Simulation summary

When Zr2Ti2Ag in Cmmm (1 + 1 superlattice) is calculated with HSE06, the computed Eg is 0.0 eV.
When Ga₄PBiSb₂ in Pmm2 is calculated with LDA, the bulk elastic modulus is 59 GPa.
When betaII-lithium iron silicate is calculated with r²SCAN+U, the mean combined spin moment of each Fe atom and the polarization it induces is 4 Bohr magnetons.
We ran r²SCAN on barium thorate in Pnma and found that its ΔHf is -3.6 eV per atom.
When Hg₂BeTe₃ in Cmc2₁ (temperature: 300) is calculated with Boltzmann equation in PET-MAD, on a structure that the potential relaxed and DFT didn't, the mean phonon thermal conductivity κph at 300 K from the Peierls-Boltzmann equation with a learned interatomic potential is 0.974 W/m-K, the lattice thermal conductivity along the most conductive direction at 300 K from the Boltzmann transport equation with a machine-learned potential is 1.14 W/m-K, the smallest eigenvalue of κ_lat (ML potential, phonon BTE, T = 300 K) is 0.70 W/m-K, the ratio of κL along the most conductive direction to that along the least conductive at 300 K (Boltzmann transport, ML interatomic potential) is 1.63, the mean lattice contribution to the thermal conductivity at 300 K with all elements monoisotopic (Boltzmann equation, machine-learnt potential) is 0.98 W/m-K and the average phonon linewidth-to-frequency ratio at 300 K from the Boltzmann transport equation with a machine-learned interatomic potential is 3.69 %.
We ran EAM (force field) on Ti2Ta5W in C2 and found that its speed of sound (shear waves, polycrystal) is 2.207 km/s and its Debye temperature (elastic) is 283.2 K.
When the (20-1) surface of Ga4SnO8 in C2/m is calculated with r²SCAN, the surface ionization potential is 8.1 eV.
When AgIn5Se8 in P-42m is calculated with PBEsol, the lowest Γ-point phonon frequency excluding acoustic modes (imaginary reported as negative) is 33.17 cm⁻¹, the average lattice thermal conductivity at 300 K is 2.140 W/m-K, the lattice contribution to the thermal conductivity normal to the c axis at 300 K is 2.590 W/m-K, the lattice thermal conductivity in the c direction at 300 K is 1.239 W/m-K and the isotopically pure lattice thermal conductivity κ_pure at 300 K, averaged over x, y and z is 2.157 W/m-K.
We ran HSE06 on AgGa₃As₂Se₂ in C2 and found that its computed lowest direct bandgap is 0.80 eV.
When ZrTi₃Cu₂ in P4mm is calculated with r²SCAN, the volume-normalised absorption cross-section of a small spherical particle in water over 400–700 nm is 15 μm²/μm³ and the volume-normalised absorption cross-section of a small spherical particle in water over 700–1350 nm is 4.0 μm²/μm³.
We ran r²SCAN + SOC on holes in zirconium silicon selenide in P4/nmm (remark: The undoped crystal's own electrons and holes change the coefficient by 10 μV/K or more up to 10²⁰ per cm³ at 300 K, up to 10²⁰ at 600 K and up to 10²¹ at 900 K, and the second set's often at heavier doping and lower temperature too. Those values hang on the overlap, and on giving electrons and holes the same relaxation time. r2SCAN can close a real gap. HSE06 gives these bands no gap) and found that its thermoelectric power at 300 K and a carrier density of 1e+20 cm⁻³ is 34 μV/K and its thermoelectric power at 300 K and a carrier density of 1e+21 cm⁻³ is 35 μV/K.
We ran r²SCAN with HSE06 band edges on nickel at the zirconium position in Sr₂Zr₃O₈ in C2/m (Wyckoff position 4h (0, 0.26, 0.5)) (remark: further charges may be stable) and found that its (+3/+2) level relative to the valence band maximum is 0.45 eV, its (+3/+2) level's depth below the conduction band minimum is 5.06 eV, its (+2/0) level relative to the valence band maximum is 0.91 eV, its (+2/0) level's depth below the conduction band minimum is 4.59 eV, its (0/-1) level relative to the valence band maximum is 2.16 eV and its (0/-1) level's depth below the conduction band minimum is 3.34 eV.
We ran r²SCAN+rVV10 on Sn₄SbSeS₂ in P2/m and found that its average Bader charge of Sn is 0.87 e, its average Bader charge of Sb is -0.57 e, its average Bader charge of Se is -0.91 e and its average Bader charge of S is -0.99 e.
When GeBr2 in Cmcm is calculated with r²SCAN+rVV10, the magnetic moment is 0.0 μB per atom.
When Bi₂ZnO₅ in Pbca is calculated with a photovoltaic cell's simulation (drift-diffusion, with HSE06's gap and AMSET on r²SCAN's bands), the monochromatic cell efficiency η at 638 nm is 19.7 %, the fill factor under 638 nm laser illumination is 66 %, the short-circuit responsivity under a 638 nm laser is 341 mA/W and the open-circuit voltage under 638 nm laser illumination is 0.88 V.
When TaPtS₅ in Cmcm is calculated with HSE06 + SOC, the intrinsic carrier density at 300 K is 2.7e+21 cm⁻³, the intrinsic carrier density at 600 K is 2.7e+21 cm⁻³ and the intrinsic carrier density at 900 K is 2.8e+21 cm⁻³.